DFT results

Task: estimate the r2SCAN result for Ba3Hf2Se7 in #139.
Answer: conventional cell volume (24 atoms) 718.2 Å³ and volume per atom 29.93 Å³

Task: estimate the MACE-MPA-0 (machine-learned potential) result for TiVO4 in I-4m2.
Answer: unit cell volume (12 atoms) 139.5 Å³ and volume per atom 11.62 Å³

Q: What does vdW-DF3-opt2 give for MgAl2Se4 in I-4?
A: The unit cell volume is 353.8 Å³, the number of formula units Z is 2 and the volume per atom is 25.27 Å³.

Task: estimate the PBEsol result for SiTe2 in #122.
Answer: unit cell volume (12 atoms) 388.5 Å³ and volume per atom 32.37 Å³

Task: estimate the r2SCAN result for Li7CuF9 in #1.
Answer: volume of the unit cell (17 atoms) 152.3 Å³ and volume per atom 8.960 Å³

Q: What does r2SCAN+U give for AgCrF4 in #14?
A: The unit cell volume is 158.0 Å³ and the number of formula units Z is 2.

Task: estimate the r2SCAN+rVV10 result for LaAg3Sn2 in #191.
Answer: unit cell volume 138.5 Å³ and number of atoms in the cell 6

Q: What does r2SCAN give for MgAs2O6 in #15?
A: The unit cell volume is 460.4 Å³ and the number of formula units Z is 4.